DFT results

LaNiCuAl (R3m), (0001) surface, ending in La over Cu; r2SCAN; work function 2.6 eV
perovskite GdNiO3 (001) (Pnma, orthorhombic); r2SCAN; work function 5.5 eV